Calculated properties

tetragonal La2HfN2S2 in I4/mmm, no. 139
functional: HSE06 + SOC
undoped Seebeck coefficient with scattering by density of states (900 K): -24 μV/K